Simulation summary

monoclinic AlSmSF4 (No. 12) was studied in r2SCAN+rVV10, where its cell volume equals 1942 Å³ and its number of formula units Z equals 20.

monoclinic Ga3In3P3SbAs2 (No. 8) was studied in GGA-PBEsol, where its cell volume equals 599.0 Å³ and its number of atoms in the cell equals 24.